1. Ta4Nb5W [P4/mmm, #123]: r²SCAN volume 18 Å^3/atom
2. In8P4As3Sb [P3m1, #156]: r²SCAN volume 28 Å^3/atom